DFT results

rhombohedral AlCo₂Fe₂ (R3̄m)
functional: r²SCAN
ρλ along the worst axis: 11.5 ×10⁻¹⁶ Ω m²
spin polarization P of the electric current: 75 %

tetragonal Pb₂Cs₃F₇ (I4/mmm)
functional: r²SCAN
n(F 2p) per atom summed over filled states: 5.7
mean energy of the filled fluorine 2p states measured from the valence band edge: -3.62 eV

tetragonal AgBaSeF (P4/nmm)
functional: r²SCAN
average QTAIM charge of Ag: 0.24 e
average QTAIM charge of Ba: 1.59 e
average QTAIM charge of Se: -0.98 e
average QTAIM charge of F: -0.86 e

cubic VMg₃O₄ (Pm3̄m), temperature: 300
functional: Boltzmann equation in r²SCAN+U
mean relative phonon linewidth at 300 K (BTE, r2SCAN+U): 0.69 %
proportion of κ_lat due to intermode phonon tunnelling at 300 K (Boltzmann transport, r²SCAN+U): 1.32 %

orthorhombic SiTe (silicon monotelluride) (Cmc2₁)
functional: HSE06+D3
cell volume per atom: 26.4 Å3/atom

monoclinic CuKAsCl₆ (C2)
functional: HSE
maximum absolute site-projected moment within Cu spheres: 0.66 Bohr magnetons

tetragonal ZnBe₂MgS₄ (P4̄2m)
functional: PET-OMat-S (machine-learned potential)
E_form: -1.04 eV/atom

La3Ag4Si2 (C2/m)
functional: r²SCAN
modulus of rigidity: 32.9 GPa
E-modulus: 85.9 GPa
Poisson's ratio σ: 0.31
mass density: 6.91 g/cc
bulk modulus under hydrostatic loading: 70.7 GPa
universal anisotropy index (5G_V/GR + KV/KR − 6): 0.28

monoclinic Ga₁₂ZnAs₂Te₁₃ (Cm)
functional: r²SCAN+rVV10
cell volume per atom: 29.1 Å3/atom

tetragonal Mn₃MoTi₂ (P4/mmm)
functional: r²SCAN
Drude plasma frequency: 4.61 eV
Fermi velocity vF (rms): 5.11 ×10⁵ m/s
product of electrical resistivity ρ and carrier mean free path λ: 12.6 ×10⁻¹⁶ Ω m²
minimum plasma energy ħω_p: 4.06 eV
maximum plasma frequency: 4.86 eV
product of resistivity and electron mean free path along the most favourable axis: 11.5 ×10⁻¹⁶ Ω m²

trigonal AgPd₂Mg₆ (P3̄m1)
functional: r²SCAN
remark: metallic, and in good metals electrons carry most of the heat
B/G: 2.72
speed of sound (longitudinal): 4.60 km s⁻¹
speed of sound (transverse waves): 2.28 km s⁻¹
vm: 2.56 km s⁻¹
Debye temperature: 291 K
minimum lattice thermal conductivity κ_min: 0.74 W/(m K)

monoclinic VKSe₂O₈ (C2/m), on the lattice of KVS2O8
functional: r²SCAN
mean nearest-neighbour (NN) spacing: 1.759 angstrom
mean distance between the selenium site and the 4 closest atoms: 1.649 angstrom